* BaY2NiO5 (Immm): r²SCAN+U+rVV10 minimum interband spacing to the next-higher band over near-edge electron states 0.79 eV, minimum directional electron effective mass 0.57 m_0, electron effective mass in the heaviest direction 0.98 m_0, abs(Ec↑ − Ec↓) 0.00 eV, interband spacing to the next-higher band at the electron band edge 0.96 eV, minimum energy spacing between the highest and second-highest valence bands near the band edge 0.36 eV